* Ni₃Sc₂Si (space group P6₃/mmc): r2SCAN meta-GGA ħΩ_p 3.1 eV, square root of the mean-square Fermi velocity 0.35 ×10⁶ m/s, DOS at E_F summed over both spin channels 0.43 per eV per atom, electron–phonon coupling constant λ 0.21, transport electron-phonon coupling constant 0.22, energy below which phonons contribute 50% of the transport coupling constant λ_tr 22 meV
* Al₄CoLa (space group Pmma): r2SCAN meta-GGA ħΩ_p 1.7 eV, square root of the mean-square Fermi velocity 0.33 ×10⁶ m/s, logarithmic average phonon frequency ω_log 17 meV, ħω̄_2 23 meV, λ⟨ω²⟩ 100 meV², energy below which phonons contribute 50% of the EPC constant λ 21 meV
* InRh₃Sc₂ (space group P-3m1): r2SCAN meta-GGA ħΩ_p 2.2 eV, square root of the mean-square Fermi velocity 0.40 ×10⁶ m/s, DOS at E_F summed over both spin channels 0.18 per eV per atom, electron–phonon coupling constant λ 0.07, transport electron-phonon coupling constant 0.07, energy below which phonons contribute 50% of the transport coupling constant λ_tr 18 meV
* Al₂IrRh (space group Fm-3m): PBEsol with spin–orbit coupling ħΩ_p 4.4 eV, square root of the mean-square Fermi velocity 0.51 ×10⁶ m/s, DOS at E_F summed over both spin channels 0.38 per eV per atom, electron–phonon coupling constant λ 0.19, transport electron-phonon coupling constant 0.15, energy below which phonons contribute 50% of the transport coupling constant λ_tr 19 meV
* YPd3S4 (space group Pm-3n): r2SCAN meta-GGA ħΩ_p 2.5 eV, square root of the mean-square Fermi velocity 0.28 ×10⁶ m/s, DOS at E_F summed over both spin channels 0.58 per eV per atom, electron–phonon coupling constant λ 0.61, transport electron-phonon coupling constant 0.68, energy below which phonons contribute 50% of the transport coupling constant λ_tr 11 meV
* In₂AuSrGe (space group I4mm): PBEsol with spin–orbit coupling Drude plasma frequency in the a direction 5.0 eV, Drude plasma energy ħω_p in the c direction 2.8 eV
* ZnSrSi (space group P6₃/mmc): r2SCAN meta-GGA ħΩ_p 1.7 eV, square root of the mean-square Fermi velocity 0.39 ×10⁶ m/s, logarithmic average phonon frequency ω_log 17 meV, ħω̄_2 21 meV, λ⟨ω²⟩ 76 meV², energy below which phonons contribute 50% of the EPC constant λ 20 meV
* Sc2VCo3 (space group R-3m): r2SCAN meta-GGA Drude plasma frequency in the a direction 4.1 eV, Drude plasma energy ħω_p in the c direction 4.8 eV
* GaMo₂C MAX phase (space group P6₃/mmc): r2SCAN meta-GGA ħΩ_p 5.2 eV, square root of the mean-square Fermi velocity 0.50 ×10⁶ m/s, logarithmic average phonon frequency ω_log 20 meV, ħω̄_2 31 meV, λ⟨ω²⟩ 830 meV², energy below which phonons contribute 50% of the EPC constant λ 19 meV
* scandium monosilicide (ScSi) (space group Pnma): r2SCAN meta-GGA Drude plasma frequency in the a direction 2.3 eV, plasma energy ħω_p in the b direction 5.3 eV, Drude plasma energy ħω_p in the c direction 2.8 eV
* Ta₃B₄ (space group Immm): r2SCAN meta-GGA ħΩ_p 6.1 eV, square root of the mean-square Fermi velocity 0.78 ×10⁶ m/s, DOS at E_F summed over both spin channels 0.24 per eV per atom, electron–phonon coupling constant λ 0.37, transport electron-phonon coupling constant 0.38, energy below which phonons contribute 50% of the transport coupling constant λ_tr 22 meV
* B2 LaMg (space group Pm-3m): r2SCAN meta-GGA ħΩ_p 3.6 eV, square root of the mean-square Fermi velocity 0.37 ×10⁶ m/s, logarithmic average phonon frequency ω_log 9.4 meV, ħω̄_2 13 meV, λ⟨ω²⟩ 110 meV², energy below which phonons contribute 50% of the EPC constant λ 8.4 meV
* 1T-silicon ditelluride (space group P-3m1): PBEsol with spin–orbit coupling Drude plasma frequency in the a direction 4.4 eV, Drude plasma energy ħω_p in the c direction 2.2 eV
* CaCu2Si2 (space group I4/mmm): r2SCAN meta-GGA ħΩ_p 6.0 eV, square root of the mean-square Fermi velocity 0.87 ×10⁶ m/s, DOS at E_F summed over both spin channels 0.29 per eV per atom, electron–phonon coupling constant λ 0.27, transport electron-phonon coupling constant 0.28, energy below which phonons contribute 50% of the transport coupling constant λ_tr 19 meV
* Ti₃AlN₂ MAX phase: r2SCAN meta-GGA ħΩ_p 2.7 eV, square root of the mean-square Fermi velocity 0.26 ×10⁶ m/s, logarithmic average phonon frequency ω_log 38 meV, ħω̄_2 47 meV, λ⟨ω²⟩ 1100 meV², energy below which phonons contribute 50% of the EPC constant λ 34 meV
* Zn₂YLaGe₂ (space group P6₃/mmc): r2SCAN meta-GGA ħΩ_p 2.3 eV, square root of the mean-square Fermi velocity 0.51 ×10⁶ m/s, DOS at E_F summed over both spin channels 0.17 per eV per atom, electron–phonon coupling constant λ 0.16, transport electron-phonon coupling constant 0.16, energy below which phonons contribute 50% of the transport coupling constant λ_tr 16 meV
* Cu₄Y₃Ge₄ (space group Immm): r2SCAN meta-GGA ħΩ_p 3.2 eV, square root of the mean-square Fermi velocity 0.61 ×10⁶ m/s, DOS at E_F summed over both spin channels 0.19 per eV per atom, electron–phonon coupling constant λ 0.18, transport electron-phonon coupling constant 0.18, energy below which phonons contribute 50% of the transport coupling constant λ_tr 17 meV
* Au₂SrSi₂ (space group I4/mmm): r2SCAN meta-GGA ħΩ_p 5.7 eV, square root of the mean-square Fermi velocity 0.91 ×10⁶ m/s, DOS at E_F summed over both spin channels 0.30 per eV per atom, electron–phonon coupling constant λ 0.48, transport electron-phonon coupling constant 0.48, energy below which phonons contribute 50% of the transport coupling constant λ_tr 7.8 meV
* In₂Te (space group P-3m1): PBEsol with spin–orbit coupling Drude plasma frequency in the a direction 4.8 eV, Drude plasma energy ħω_p in the c direction 5.6 eV
* Zn₂Pt₂La (space group I4/mmm): PBEsol with spin–orbit coupling Drude plasma frequency in the a direction 4.9 eV, Drude plasma energy ħω_p in the c direction 4.5 eV
* Hf2InC MAX phase (space group P63/mmc): PBEsol with spin–orbit coupling ħΩ_p 4.0 eV, square root of the mean-square Fermi velocity 0.65 ×10⁶ m/s, logarithmic average phonon frequency ω_log 19 meV, ħω̄_2 31 meV, λ⟨ω²⟩ 150 meV², energy below which phonons contribute 50% of the EPC constant λ 17 meV
* Ni₆BP₂ (space group P-62m): r2SCAN meta-GGA Drude plasma frequency in the a direction 4.1 eV, Drude plasma energy ħω_p in the c direction 3.2 eV
* CuPt₂Sr₂ (space group Immm): PBEsol with spin–orbit coupling ħΩ_p 3.8 eV, square root of the mean-square Fermi velocity 0.58 ×10⁶ m/s, DOS at E_F summed over both spin channels 0.37 per eV per atom, electron–phonon coupling constant λ 0.22, transport electron-phonon coupling constant 0.22, energy below which phonons contribute 50% of the transport coupling constant λ_tr 10 meV
* Zn₃Pt₂Pd (space group P4/mmm): r2SCAN meta-GGA ħΩ_p 7.3 eV, square root of the mean-square Fermi velocity 1.18 ×10⁶ m/s, DOS at E_F summed over both spin channels 0.20 per eV per atom, electron–phonon coupling constant λ 0.16, transport electron-phonon coupling constant 0.17, energy below which phonons contribute 50% of the transport coupling constant λ_tr 12 meV
* Mg3RhAu2In3 (space group P-62m): PBEsol with spin–orbit coupling Drude plasma frequency in the a direction 5.2 eV, Drude plasma energy ħω_p in the c direction 4.1 eV
* Heusler InNi₂Mg: r2SCAN meta-GGA ħΩ_p 6.6 eV, square root of the mean-square Fermi velocity 0.66 ×10⁶ m/s, DOS at E_F summed over both spin channels 0.55 per eV per atom, electron–phonon coupling constant λ 0.24, transport electron-phonon coupling constant 0.26, energy below which phonons contribute 50% of the transport coupling constant λ_tr 14 meV
* o-MAX AlMo₂ScC₂: r2SCAN meta-GGA ħΩ_p 2.8 eV, square root of the mean-square Fermi velocity 0.27 ×10⁶ m/s, DOS at E_F summed over both spin channels 0.52 per eV per atom, electron–phonon coupling constant λ 0.61, transport electron-phonon coupling constant 0.65, energy below which phonons contribute 50% of the transport coupling constant λ_tr 22 meV
* Rh₂KAs₂ (space group I4/mmm): r2SCAN meta-GGA ħΩ_p 3.4 eV, square root of the mean-square Fermi velocity 0.57 ×10⁶ m/s, logarithmic average phonon frequency ω_log 15 meV, ħω̄_2 18 meV, λ⟨ω²⟩ 84 meV², energy below which phonons contribute 50% of the EPC constant λ 17 meV
* MnTiAs₂ (space group P-3m1): DFT (PBEsol) majority-spin plasma energy 3.0 eV, majority-spin density of states at the Fermi level 0.29 per eV per atom, EPC constant λ (majority spin) 0.38, transport EPC parameter in the majority spin channel 0.43, spin-resolved plasma frequency (minority channel) 2.2 eV, density of states at the Fermi energy in the minority spin channel 0.45 per eV per atom
* Nb₁₅Hf (space group Pm-3m): PBEsol with spin–orbit coupling ħΩ_p 7.3 eV, square root of the mean-square Fermi velocity 0.50 ×10⁶ m/s, logarithmic average phonon frequency ω_log 12 meV, ħω̄_2 16 meV, λ⟨ω²⟩ 350 meV², energy below which phonons contribute 50% of the EPC constant λ 15 meV
* In₈Mg₃Ba₃ (space group Immm): r2SCAN meta-GGA ħΩ_p 3.1 eV, square root of the mean-square Fermi velocity 0.59 ×10⁶ m/s, logarithmic average phonon frequency ω_log 9.9 meV, ħω̄_2 12 meV, λ⟨ω²⟩ 49 meV², energy below which phonons contribute 50% of the EPC constant λ 9.9 meV
* ullmannite-type PdSbS (space group P2₁3): r2SCAN meta-GGA ħΩ_p 2.4 eV, square root of the mean-square Fermi velocity 0.37 ×10⁶ m/s, DOS at E_F summed over both spin channels 0.33 per eV per atom, electron–phonon coupling constant λ 0.28, transport electron-phonon coupling constant 0.27, energy below which phonons contribute 50% of the transport coupling constant λ_tr 20 meV